Calculated properties

Q: What does r2SCAN+rVV10 give for tetragonal Bi1 Ga1 Sn1 (space group I4mm)?
A: The bandwidth of hyperbolic dispersion is 0.00 eV, the chroma is 0.0, the perceptual lightness L* is 93.2, the a* is 0.00, the yellowness (b*) is 0.0 and the lowest of the three principal plasma energies is 7.27 eV.

Task: estimate the r2SCAN+rVV10 result for orthorhombic dicobalt silicide (space group Pnma).
Answer: bandwidth of hyperbolic dispersion 0.00 eV, chroma 5, perceptual lightness L* 79, a* 0.00, yellowness (b*) 5 and lowest of the three principal plasma energies 2.71 eV

Task: estimate the DFT (r2SCAN) result for orthorhombic Cu2 Er2 Pb1 (space group Cmmm).
Answer: bandwidth of hyperbolic dispersion 0.00 eV, chroma 6, perceptual lightness L* 73.7, a* 5, yellowness (b*) -3 and lowest of the three principal plasma energies 3.48 eV

Q: What does DFT (r2SCAN) give for tetragonal F4 N1 O3 Ti4 (space group P4/mmm)?
A: The bandwidth of hyperbolic dispersion is 0.36 eV, the chroma is 27, the perceptual lightness L* is 57, the a* is 8, the yellowness (b*) is 26 and the lowest of the three principal plasma energies is 2.71 eV.

Q: What does DFT (r2SCAN) give for pyrochlore Ca2Ir2O7?
A: The bandwidth of hyperbolic dispersion is 0.00 eV, the lowest of the three principal plasma energies is 2.27 eV, the second-largest principal plasma energy ħω_p as a fraction of the largest is 1, the polarization-dependent reflectance difference (633 nm) is 0 points and the imaginary part of the interband dielectric function averaged over 800–2500 nm is 19.9.

Task: estimate the DFT (r2SCAN) result for orthorhombic N1 Ti3 Zr1 (space group Cmcm).
Answer: bandwidth of hyperbolic dispersion 0.00 eV, chroma 3, perceptual lightness L* 80, a* 1, yellowness (b*) 3 and lowest of the three principal plasma energies 2.07 eV

Q: What does DFT (r2SCAN) give for InTa2Nb6S24 (space group C2/m)?
A: The bandwidth of hyperbolic dispersion is 1.39 eV, the chroma is 11, the perceptual lightness L* is 69, the a* is -1, the yellowness (b*) is 11 and the lowest of the three principal plasma energies is 1.27 eV.

Q: What does r2SCAN+rVV10 give for TaNi4P2 (space group P42/mnm)?
A: The bandwidth of hyperbolic dispersion is 0.00 eV, the chroma is 4, the perceptual lightness L* is 74, the a* is 1, the yellowness (b*) is 4 and the lowest of the three principal plasma energies is 2.72 eV.

Task: estimate the DFT (r2SCAN) result for Ho3SnTe2 (space group Immm).
Answer: bandwidth of hyperbolic dispersion 0.00 eV, chroma 1, perceptual lightness L* 67, a* 0.00, yellowness (b*) 1 and lowest of the three principal plasma energies 3.77 eV

Task: estimate the DFT (r2SCAN) result for orthorhombic As2 Hf3 (space group Pnma).
Answer: bandwidth of hyperbolic dispersion 0.00 eV, chroma 6, perceptual lightness L* 74.6, a* 0.00, yellowness (b*) 6 and lowest of the three principal plasma energies 2.06 eV

Task: estimate the DFT (r2SCAN) result for Pd2Ga (space group Pnma).
Answer: bandwidth of hyperbolic dispersion 0.00 eV, chroma 7, perceptual lightness L* 82, a* 1, yellowness (b*) 7 and lowest of the three principal plasma energies 3.53 eV

Q: What does DFT (r2SCAN) give for Li2MgGa4 (space group P63/mmc)?
A: The bandwidth of hyperbolic dispersion is 0.00 eV, the chroma is 5, the perceptual lightness L* is 85, the a* is -3, the yellowness (b*) is -4 and the lowest of the three principal plasma energies is 3.14 eV.